{"formula": "L12 TiPt3", "sg": "Pm-3m", "xc": "DFT-r2SCAN", "average self-force constant of Ti [N/m]": 111, "average self-force constant of Pt [N/m]": 181}